Simulation summary

Crystal & Symmetry & Theory & Remark & Result \\
\hline
Cd5HgS3Se3 & Cm & PET-OMAD-S (machine-learned potential) & - & volume of the unit cell 635.9 Å³; number of atoms in the cell 24 \\
HfZrS4 & Pmmn & SevenNet-l3i5+D3(BJ) (machine-learned potential) & - & volume of the unit cell 244.2 Å³; number of atoms in the cell 12 \\
Ag4TiGeS6 & P1 & r2SCAN meta-GGA & - & volume of the unit cell (Z = 1) 268.6 Å³; volume per atom 22.39 Å³ \\
defect chalcopyrite mercury indium selenide & - & rVV10 & - & volume of the unit cell 419.3 Å³; number of atoms in the cell 14 \\
Ba2VSb2 & Ibam & r2SCAN+rVV10 & - & volume of the unit cell (Z = 4) 720.6 Å³; volume per atom 36.03 Å³ \\
KInHf2O6 & P4/mmm & r2SCAN meta-GGA & - & volume of the unit cell (10 atoms) 133.8 Å³ \\
Zr5Sn2Si2 & Cmce & r2SCAN meta-GGA & - & volume of the unit cell (Z = 4) 754.6 Å³; volume per atom 20.96 Å³ \\
dolomite-type BaB2TiO6 & - & r2SCANh & - & volume of the unit cell (hexagonal axes) 359.1 Å³; number of atoms in the cell 30; volume per atom 11.97 Å³ \\
Zr3TaV4Ge4 & I4mm & SOGGA & - & volume of the unit cell (Z = 2) 381.7 Å³ \\
MgCdS2 & R-3m & DFT (PBE) & - & volume of the unit cell (hexagonal axes) 232.4 Å³; number of formula units Z 3; volume per atom 19.37 Å³ \\
Co4Pt4Ni & I4/mmm & EAM (force field) & - & volume of the unit cell (Z = 2) 226.8 Å³ \\
AgCu2I2Br2 & Cmm2 & GFN1-xTB (tight binding) & - & volume of the unit cell (Z = 2) 439.2 Å³; volume per atom 31.37 Å³ \\
TiNiSi-type LaPtSn & - & DFT (PBEsol) & - & volume of the unit cell (Z = 4) 280.6 Å³; volume per atom 23.38 Å³ \\
Lu2NiZn & Amm2 & r2SCAN+rVV10 & - & volume of the unit cell 156.5 Å³; number of atoms in the cell 8 \\
calcium carbodiimide (CaCN2) & R-3m & HSE06 hybrid DFT & - & volume of the unit cell (hexagonal axes, Z = 3) 175.2 Å³ \\
MgRh2S4 & Fd-3m & r2SCAN meta-GGA & - & volume of the unit cell 1034 Å³; number of formula units Z 8 \\
vacancy-ordered double perovskite cesium hexabromostannate(IV) & Fm-3m & r2SCAN+rVV10 & - & volume of the unit cell 1252 Å³; number of formula units Z 4 \\
bcc sulfur(VI) fluoride & - & HSE06+D3 & doubtful: two programs disagree under rev-vdW-DF2 & volume of the unit cell (Z = 2) 191.9 Å³; volume per atom 13.71 Å³ \\
Fe7Rh & Im-3m & r2SCAN meta-GGA & - & volume of the unit cell (16 atoms) 194.4 Å³ \\
K2SrAu3Sb3 & P63/mcm & r2SCAN+rVV10 & - & volume of the unit cell (Z = 2) 532.6 Å³ \\
cubic potassium cadmium trifluoride & - & PET-OMat-S (machine-learned potential) & - & volume of the unit cell (5 atoms) 89.26 Å³ \\
MgNi4Si & Cmmm & r2SCAN meta-GGA & - & volume of the unit cell (12 atoms) 148.3 Å³ \\
SrAgSb & P63/mmc & DFT (PBE) & - & volume of the unit cell (Z = 2) 174.4 Å³ \\
hcp copper & - & DFT (PBEsol) & - & volume of the unit cell (2 atoms) 22.74 Å³ \\